First-principles data

| Compound | Space group | Method | Result | measured |
|---|---|---|---|---|
| ZnAuSb | F4̄3m | r2SCAN | energy above the ground-state hull 79 meV/atom; cohesive energy E_c 2.56 eV per atom; DOS(E_F) 0.24 per eV per atom; unrenormalized Sommerfeld coefficient γ_0 1.71 mJ/(mol K²); density 9.80 g/cc; formation energy per atom including spin-orbit coupling -0.093 eV per atom | - |
| In₂BaAs₂ | P6₃/mmc | r²SCAN+rVV10 | energy above the ground-state hull 7 meV/atom; cohesive energy E_c 3.53 eV per atom; DOS(E_F) 0.002 per eV per atom; unrenormalized Sommerfeld coefficient γ_0 0.020 mJ/(mol K²); density 5.75 g/cc | - |
| Ni₂Hf₃Si₃ | Cmcm | r2SCAN | energy above the ground-state hull 0.0 meV/atom; cohesive energy E_c 6.20 eV per atom; DOS(E_F) 0.40 per eV per atom; unrenormalized Sommerfeld coefficient γ_0 7.60 mJ/(mol K²); density 10.16 g/cc; formation energy per atom including spin-orbit coupling -0.904 eV per atom | density 9.97 g/cm³ (orthorhombic, X-ray density, X-ray diffraction) |
| CrMo₃Ta₄ | P4/mmm | r2SCAN | energy above the ground-state hull 49 meV/atom; cohesive energy E_c 6.64 eV per atom; DOS(E_F) 0.72 per eV per atom; unrenormalized Sommerfeld coefficient γ_0 13.52 mJ/(mol K²); density 13.61 g/cc; formation energy per atom including spin-orbit coupling -0.122 eV per atom | - |
| BeTi₆Sb₂ | P6̄2m | r2SCAN | energy above the ground-state hull 0.0 meV/atom; cohesive energy E_c 4.56 eV per atom; DOS(E_F) 0.59 per eV per atom; unrenormalized Sommerfeld coefficient γ_0 12.42 mJ/(mol K²); density 5.77 g/cc; formation energy per atom including spin-orbit coupling -0.453 eV per atom | - |
| Zn₂CuNi₆ | C2/m | r2SCAN | energy above the ground-state hull 28 meV/atom; cohesive energy E_c 3.95 eV per atom; DOS(E_F) 0.71 per eV per atom; unrenormalized Sommerfeld coefficient γ_0 15.12 mJ/(mol K²); density 9.14 g/cc | - |
| IrCoMn₆ | Cmmm | r2SCAN | energy above the ground-state hull 45 meV/atom; cohesive energy E_c 4.12 eV per atom; DOS(E_F) 0.56 per eV per atom; unrenormalized Sommerfeld coefficient γ_0 10.48 mJ/(mol K²); density 8.87 g/cc; formation energy per atom including spin-orbit coupling -0.219 eV per atom | - |
| Ti3Rh2Cu | P4/mmm | r2SCAN | energy above the ground-state hull 51 meV/atom; cohesive energy E_c 5.36 eV per atom; DOS(E_F) 0.76 per eV per atom; unrenormalized Sommerfeld coefficient γ_0 10.74 mJ/(mol K²); density 7.83 g/cc | - |
| Mg3Bi | I4/mmm | r2SCAN | energy above the ground-state hull 116 meV/atom; cohesive energy E_c 1.94 eV per atom; DOS(E_F) 0.36 per eV per atom; unrenormalized Sommerfeld coefficient γ_0 3.36 mJ/(mol K²); density 4.86 g/cc; formation energy per atom including spin-orbit coupling -0.062 eV per atom | - |
| Ga₂Ir₄MnMg | P4/mmm | r2SCAN | energy above the ground-state hull 0.0 meV/atom; cohesive energy E_c 5.41 eV per atom; DOS(E_F) 0.37 per eV per atom; unrenormalized Sommerfeld coefficient γ_0 6.96 mJ/(mol K²); density 14.74 g/cc; formation energy per atom including spin-orbit coupling -0.499 eV per atom | - |
| La2InAl5 | Amm2 | r2SCAN | energy above the ground-state hull 24 meV/atom; cohesive energy E_c 4.00 eV per atom; DOS(E_F) 0.33 per eV per atom; unrenormalized Sommerfeld coefficient γ_0 6.32 mJ/(mol K²); density 4.71 g/cc | - |
| LaCo2GeP | I4mm | r2SCAN | energy above the ground-state hull 0.0 meV/atom; cohesive energy E_c 4.90 eV per atom; DOS(E_F) 0.51 per eV per atom; unrenormalized Sommerfeld coefficient γ_0 6.05 mJ/(mol K²); density 7.33 g/cc | - |
| Au₂AgCuPd₄ | P4/mmm | r2SCAN | energy above the ground-state hull 21 meV/atom; cohesive energy E_c 3.84 eV per atom; DOS(E_F) 0.49 per eV per atom; unrenormalized Sommerfeld coefficient γ_0 9.20 mJ/(mol K²); density 13.32 g/cc; formation energy per atom including spin-orbit coupling -0.096 eV per atom | - |
| Bi₂In₅Ca | Pbam | r²SCAN+rVV10 | energy above the ground-state hull 64 meV/atom; cohesive energy E_c 2.77 eV per atom; DOS(E_F) 0.33 per eV per atom; unrenormalized Sommerfeld coefficient γ_0 6.32 mJ/(mol K²); density 7.74 g/cc; formation energy per atom including spin-orbit coupling -0.196 eV per atom | - |
| Ru₂Mg₂As | P4/mbm | r2SCAN | energy above the ground-state hull 124 meV/atom; cohesive energy E_c 4.07 eV per atom; DOS(E_F) 0.28 per eV per atom; unrenormalized Sommerfeld coefficient γ_0 3.35 mJ/(mol K²); density 6.53 g/cc | - |
| Ga₃Mg₅ | Cmmm | r2SCAN | energy above the ground-state hull 53 meV/atom; cohesive energy E_c 2.24 eV per atom; DOS(E_F) 0.32 per eV per atom; unrenormalized Sommerfeld coefficient γ_0 6.08 mJ/(mol K²); density 3.54 g/cc | - |
| Mn₃VTa₂ | P4/mmm | r2SCAN | energy above the ground-state hull 68 meV/atom; cohesive energy E_c 5.14 eV per atom; DOS(E_F) 0.24 per eV per atom; unrenormalized Sommerfeld coefficient γ_0 3.36 mJ/(mol K²); density 11.99 g/cc; formation energy per atom including spin-orbit coupling -0.106 eV per atom | - |
| Ti5Ir3 | P63/mcm | r2SCAN | energy above the ground-state hull 56 meV/atom; cohesive energy E_c 6.37 eV per atom; DOS(E_F) 1.08 per eV per atom; unrenormalized Sommerfeld coefficient γ_0 20.32 mJ/(mol K²); density 10.7 g/cc; formation energy per atom including spin-orbit coupling -0.774 eV per atom | - |
| ordered SrMg₀.₂₅Zn₀.₇₅ | P4/mmm | r2SCAN | energy above the ground-state hull 59 meV/atom; cohesive energy E_c 1.78 eV per atom; DOS(E_F) 0.71 per eV per atom; unrenormalized Sommerfeld coefficient γ_0 3.36 mJ/(mol K²); density 3.81 g/cc | - |
| Y6SbP2S3 | C2/m | r2SCAN | energy above the ground-state hull 46 meV/atom; cohesive energy E_c 5.57 eV per atom; DOS(E_F) 0.30 per eV per atom; unrenormalized Sommerfeld coefficient γ_0 8.6 mJ/(mol K²); density 4.84 g/cc; formation energy per atom including spin-orbit coupling -1.999 eV per atom | - |
| AgCa₂Ba | Cmcm | r2SCAN | energy above the ground-state hull 34 meV/atom; cohesive energy E_c 2.41 eV per atom; DOS(E_F) 0.90 per eV per atom; unrenormalized Sommerfeld coefficient γ_0 8.44 mJ/(mol K²); density 3.46 g/cc | - |
| YMo2Ga4 | I4/mmm | r2SCAN | energy above the ground-state hull 32 meV/atom; cohesive energy E_c 4.22 eV per atom; DOS(E_F) 0.45 per eV per atom; unrenormalized Sommerfeld coefficient γ_0 7.42 mJ/(mol K²); density 7.92 g/cc | - |
| RhRuSrP₂ | I4̄m2 | r2SCAN | energy above the ground-state hull 0.0 meV/atom; cohesive energy E_c 5.15 eV per atom; DOS(E_F) 0.30 per eV per atom; unrenormalized Sommerfeld coefficient γ_0 3.60 mJ/(mol K²); density 6.33 g/cc | - |
| Au₅Ag₂Cu₄ | C2/m | r2SCAN | energy above the ground-state hull 54 meV/atom; cohesive energy E_c 3.50 eV per atom; DOS(E_F) 0.26 per eV per atom; unrenormalized Sommerfeld coefficient γ_0 6.7 mJ/(mol K²); density 14.28 g/cc; formation energy per atom including spin-orbit coupling -0.015 eV per atom | - |